Simulation summary

With DFT-PBEsol, we obtain for wurtzite BP (uniaxial strain ∥ [0001]: +3%) a lattice parameter a of 3.175 Å, a unit cell dimension c of 5.433 Å, a ρ_calc of 2.926 g/cm³, an average nearest-neighbour interatomic distance of 1.960 Å, a minimum distance from B to its nearest neighbors of 1.960 Å and a longest B bond length in the first coordination shell of 2.022 Å. When unstrained BP (cubic, F-43m) is measured, the density is 2.97 g/cm³.
Calculations on alpha-quartz SiO2 (biaxial ε∥ = -2.4%, (0001) plane) with DFT-PBEsol yield a lattice parameter a of 4.840 Å, a unit cell dimension c of 5.478 Å, a ρ_calc of 2.693 g/cm³, an average nearest-neighbour interatomic distance of 1.620 Å, a minimum distance from Si to its nearest neighbors of 1.620 Å and a longest Si bond length in the first coordination shell of 1.625 Å. In the lab, unstrained SiO2 (α-quartz (low quartz), P3121) shows a density of 2.65 g/cm³. In the lab, unstrained SiO2 (α-quartz, P3221) shows a = 4.916, c = 5.405 Å.
Calculations on GaBAs2 (R3m) (biaxial ε∥ = -2.25%, (0001) plane) with DFT-r2SCAN yield a lattice parameter a of 3.613 Å, a unit cell dimension c of 18.55 Å, a ρ_calc of 5.474 g/cm³, an average nearest-neighbour interatomic distance of 2.162 Å, a minimum distance from As to its nearest neighbors of 2.068 Å and a longest As bond length in the first coordination shell of 2.432 Å.
Calculations on BaPd (Cmcm) with DFT-PBEsol (remark: doubtful) yield a lattice parameter a of 4.353 Å.
With r2SCAN+D3(BJ), we obtain for S-site Cl in TaMoS2Se2 (P-6m2) (substituted fraction x = 1/8) a lattice parameter a of 3.306 Å, a unit cell dimension c of 12.67 Å, an avg. dopant–NN distance (3 neighbors) of 2.581 Å and a relative change in volume per atom of 0.292 %.
Calculations on W5Ge3 (P6_3/mcm) with DFT-PBEsol yield a lattice parameter a of 7.365 Å and a unit cell dimension c of 5.144 Å.
Calculations on bcc V (12 GPa) with DFT-PBEsol yield a lattice parameter a of 2.906 Å, a ρ_calc of 6.894 g/cm³, an average nearest-neighbour interatomic distance of 2.517 Å, a minimum distance from V to its nearest neighbors of 2.517 Å, a longest V bond length in the first coordination shell of 2.517 Å and a relative volume change of -5.356 %. In the lab, V (bcc, Im-3m) at ambient pressure shows a density of 5.96 g/cm³ (298 K). In the lab, V (cubic, Im-3m) at ambient pressure shows a = 3.02 Å.
With DFT-PBEsol, we obtain for GaBP2 (P3m1) (biaxial ε∥ = +2%, (0001) plane) a lattice parameter a of 3.557 Å, a unit cell dimension c of 5.877 Å, a ρ_calc of 3.675 g/cm³, an average nearest-neighbour interatomic distance of 2.090 Å, a minimum distance from Ga to its nearest neighbors of 2.266 Å and a longest Ga bond length in the first coordination shell of 2.338 Å.
With DFT-PBEsol, we obtain for MnFe2Ni9 (P4/mmm) a lattice parameter a of 3.496 Å and a unit cell dimension c of 10.49 Å.
Calculations on Zr2TiC3 (P-3m1) with DFT-PBEsol yield a lattice parameter a of 3.225 Å, a unit cell dimension c of 7.859 Å, a ρ_calc of 6.249 g/cm³ and an average nearest-neighbour interatomic distance of 2.262 Å.
With PBE+D3(BJ), we obtain for AlPS4 (P-42c) (biaxial ε∥ = +2%, (001) plane) a lattice parameter a of 5.804 Å, a unit cell dimension c of 8.433 Å, a ρ_calc of 2.177 g/cm³, an average nearest-neighbour interatomic distance of 2.111 Å, a minimum distance from P to its nearest neighbors of 2.077 Å and a longest P bond length in the first coordination shell of 2.077 Å.
With DFT-PBEsol, we obtain for wurtzite ZnS (uniaxial strain ∥ [0001]: -0.5%) a lattice parameter a of 3.783 Å, a unit cell dimension c of 6.171 Å, a ρ_calc of 4.231 g/cm³, an average nearest-neighbour interatomic distance of 2.316 Å, a minimum distance from Zn to its nearest neighbors of 2.316 Å and a longest Zn bond length in the first coordination shell of 2.316 Å. Experimentally, unstrained ZnS (hexagonal, P63mc) has a = 3.82, c = 6.26 Å. Experimentally, unstrained ZnS (wurtzite 2H, P63mc) has a density of 4.09 g/cm³ (X-ray density).